When Tl2U2TiSe6 [C2/m] is calculated with r2SCAN+rVV10, the total magnetic moment per formula unit is 6.00 μB.
We ran DFT (r2SCAN) on PtBe [P213] and found that its total spin moment per formula unit is 0.00 μB.
We ran vdW-DF-C09 on IrAg2Ni [I4/mmm] (remark: another spin order may be lower) and found that its magnetic moment is 1.02 μB per formula unit.
When TaVTeSe7 [P1] is calculated with DFT-PBEsol, the magnetic moment is 0.39 μB/formula unit.